Computed values

crystal	space group	experiment	functional	result
chalcopyrite CdSiAs2	-	standard entropy 150.8 J/(mol K)	PET-OMAD-S (machine-learned potential)	lowest optical phonon frequency at Γ (imaginary shown as negative) 43.84 cm-1; average linear thermal expansion coefficient at 300 K 6.533 10⁻⁶/K; macroscopic Grüneisen parameter at 300 K 0.799; molar heat capacity at constant pressure and 300 K 91.56 J/(mol K); S_298.15 135.76 J/(mol K)
CSiGe2	P-4m2	-	PET-OMAD-S (machine-learned potential)	lowest optical phonon frequency at Γ (imaginary shown as negative) 135.1 cm-1; average linear thermal expansion coefficient at 300 K 5.050 10⁻⁶/K; macroscopic Grüneisen parameter at 300 K 0.824; molar heat capacity at constant pressure and 300 K 79.64 J/(mol K); S_298.15 84.60 J/(mol K)
HgCdTe2	P3m1	-	PET-OMAD-S (machine-learned potential)	lowest optical phonon frequency at Γ (imaginary shown as negative) 19.45 cm-1; average linear thermal expansion coefficient at 300 K 8.145 10⁻⁶/K; α⊥c(300 K) 3.267 10⁻⁶/K; αc at 300 K 17.90 10⁻⁶/K; macroscopic Grüneisen parameter at 300 K 0.821; molar heat capacity at constant pressure and 300 K 98.32 J/(mol K)
2H-GaP	-	GaP (F-43m): Grüneisen parameter 0.76 (high-temperature value, thermal expansion); GaP (cubic, F-43m): linear thermal expansion coefficient 4.65 10⁻⁶/K, linear thermal expansion coefficient 5.3 10⁻⁶/K; GaP (zincblende, F-43m): linear thermal expansion coefficient 5.3 10⁻⁶/K (single crystal, 300 K, n-type, 1-8e16 cm-3), heat capacity 44.1 J/(mol K) (298.15 K)	PET-OMAD-S (machine-learned potential)	lowest optical phonon frequency at Γ (imaginary shown as negative) 69.22 cm-1; average linear thermal expansion coefficient at 300 K 6.151 10⁻⁶/K; α⊥c(300 K) 6.317 10⁻⁶/K; αc at 300 K 5.821 10⁻⁶/K; macroscopic Grüneisen parameter at 300 K 0.789; molar heat capacity at constant pressure and 300 K 44.14 J/(mol K)